Calculated properties

Within r2SCAN+rVV10, RbZrSF3 [Pmma] is found to have a magnetic moment of 0.00 μB per formula unit.